Computed values

According to r2SCAN+rVV10, Cl6IrMg (space group C2) has an energy above the convex hull of 0.0 meV atom⁻¹, a cohesive energy E_c of 3.42 eV/atom, a total density of states (TDOS) at E_F of 0.61 per eV per atom, an unenhanced Sommerfeld coefficient γ of 11.52 mJ/(mol K²), a crystal density of 3.90 g/cc and a formation energy with SOC of -1.278 eV/atom.

According to r²SCAN, Mn2Rh3Ti (space group P4/mmm) has an energy above the convex hull of 26 meV atom⁻¹, a cohesive energy E_c of 5.23 eV/atom, a total density of states (TDOS) at E_F of 0.37 per eV per atom, an unenhanced Sommerfeld coefficient γ of 5.16 mJ/(mol K²) and a crystal density of 9.01 g/cc.

According to r²SCAN, OZr3 (space group R32) has an energy above the convex hull of 0.0 meV atom⁻¹, a cohesive energy E_c of 6.50 eV/atom, a total density of states (TDOS) at E_F of 0.37 per eV per atom, an unenhanced Sommerfeld coefficient γ of 3.48 mJ/(mol K²) and a crystal density of 6.69 g/cc.

According to r²SCAN, Ba2NbNpO6 (space group C2/m) has an energy above the convex hull of 37 meV atom⁻¹, a cohesive energy E_c of 6.43 eV/atom, a total density of states (TDOS) at E_F of 0.07 per eV per atom, an unenhanced Sommerfeld coefficient γ of 1.7 mJ/(mol K²), a crystal density of 7.39 g/cc and a formation energy with SOC of -3.226 eV/atom.

At the r²SCAN level, BLaNiPt3 (space group P6/mmm) shows an energy above the convex hull of 65 meV atom⁻¹, a cohesive energy E_c of 6.07 eV/atom, a total density of states (TDOS) at E_F of 0.37 per eV per atom, an unenhanced Sommerfeld coefficient γ of 5.22 mJ/(mol K²), a crystal density of 13.87 g/cc and a formation energy with SOC of -0.746 eV/atom.

At the r²SCAN level, AgAlGa (space group C2/m) shows an energy above the convex hull of 64 meV atom⁻¹, a cohesive energy E_c of 3.06 eV/atom, a total density of states (TDOS) at E_F of 0.27 per eV per atom, an unenhanced Sommerfeld coefficient γ of 1.92 mJ/(mol K²) and a crystal density of 6.54 g/cc.

According to r²SCAN, GeIrMn (space group P-62m) has an energy above the convex hull of 7 meV atom⁻¹, a cohesive energy E_c of 5.16 eV/atom, a total density of states (TDOS) at E_F of 0.26 per eV per atom, an unenhanced Sommerfeld coefficient γ of 1.83 mJ/(mol K²), a crystal density of 11.79 g/cc and a formation energy with SOC of -0.399 eV/atom.

According to r²SCAN, Ba5Ga4Sr (space group C2/m) has an energy above the convex hull of 67 meV atom⁻¹, a cohesive energy E_c of 2.67 eV/atom, a total density of states (TDOS) at E_F of 0.57 per eV per atom, an unenhanced Sommerfeld coefficient γ of 13.5 mJ/(mol K²) and a crystal density of 4.05 g/cc.

At the r²SCAN level, VMoB3 (space group Cmcm) shows an energy above the convex hull of 94 meV atom⁻¹, a cohesive energy E_c of 6.36 eV/atom, a total density of states (TDOS) at E_F of 0.34 per eV per atom, an unenhanced Sommerfeld coefficient γ of 4.00 mJ/(mol K²) and a crystal density of 6.77 g/cc.

According to r²SCAN, Hf6In5Mo (space group Cmmm) has an energy above the convex hull of 53 meV atom⁻¹, a cohesive energy E_c of 4.86 eV/atom, a total density of states (TDOS) at E_F of 0.61 per eV per atom, an unenhanced Sommerfeld coefficient γ of 17.2 mJ/(mol K²), a crystal density of 11.55 g/cc and a formation energy with SOC of -0.213 eV/atom.

At the r²SCAN level, NdMg12 (space group I4/mmm) shows an energy above the convex hull of 0.0 meV atom⁻¹, a total density of states (TDOS) at E_F of 0.36 per eV per atom, an unenhanced Sommerfeld coefficient γ of 10.9 mJ/(mol K²) and a crystal density of 2.33 g/cc.

At the r²SCAN level, BaIn2Sn2 (space group I4/mmm) shows an energy above the convex hull of 55 meV atom⁻¹, a cohesive energy E_c of 3.08 eV/atom, a total density of states (TDOS) at E_F of 0.41 per eV per atom, an unenhanced Sommerfeld coefficient γ of 4.85 mJ/(mol K²), a crystal density of 6.26 g/cc and a formation energy with SOC of -0.412 eV/atom.

According to r2SCAN+rVV10, Br8H2TeTl (space group P-1) has an energy above the convex hull of 72 meV atom⁻¹, a cohesive energy E_c of 2.15 eV/atom, a total density of states (TDOS) at E_F of 0.33 per eV per atom, an unenhanced Sommerfeld coefficient γ of 9.4 mJ/(mol K²), a crystal density of 4.48 g/cc and a formation energy with SOC of -0.352 eV/atom.

At the r²SCAN level, Mg14ZnSi (space group Amm2) shows an energy above the convex hull of 87 meV atom⁻¹, a cohesive energy E_c of 1.85 eV/atom, a total density of states (TDOS) at E_F of 0.40 per eV per atom, an unenhanced Sommerfeld coefficient γ of 15.2 mJ/(mol K²) and a crystal density of 2.12 g/cc.

At the r²SCAN level, InRh2Si (space group Cmcm) shows an energy above the convex hull of 41 meV atom⁻¹, a cohesive energy E_c of 5.15 eV/atom, a total density of states (TDOS) at E_F of 0.30 per eV per atom, an unenhanced Sommerfeld coefficient γ of 2.80 mJ/(mol K²) and a crystal density of 9.62 g/cc.

According to r²SCAN, Ga2YZn5 (space group Immm) has an energy above the convex hull of 63 meV atom⁻¹, a cohesive energy E_c of 2.42 eV/atom, a total density of states (TDOS) at E_F of 0.27 per eV per atom, an unenhanced Sommerfeld coefficient γ of 5.12 mJ/(mol K²) and a crystal density of 6.82 g/cc.